Computed values

formula	space group	case	functional	remark	result
CsRbCu$_2$S$_2$ (cesium rubidium copper sulfide)	P2$_1$/m, No. 11	-	r2SCAN+rVV10	-	ratio of bulk to shear moduli (K/G) 2.68; longitudinal sound velocity 2.90 km/s; transverse speed of sound 1.45 km/s; mean sound speed 1.63 km/s; T$_{Debye}$ 154 K; minimal lattice thermal conductivity (k$_{min}$) 0.33 W m-1 K-1
δ-Ni$_2$Si(001) deposited on tetragonal TeO$_2$(100)	-	-	r2SCAN+rVV10	this method failed a lab check: work of separation	work of separation per unit area 2.01 J/m^2
Ba5AuZn4	P4/mmm	+1.5% uniaxial strain along [100]	BEEF-vdW	-	density of electronic states g(E) within roughly 0.2 eV on either side of the Fermi level 0.929 states/eV per atom
NaAuH$_2$ (sodium gold hydride)	R$\bar{3}$m, No. 166	-	DFT (r2SCAN)	-	E$_{hull}$ 0.0 meV per atom; cohesive energy 2.53 eV per atom; ρ 6.38 g/cm^3; heat of formation with spin-orbit effects included -0.231 eV per atom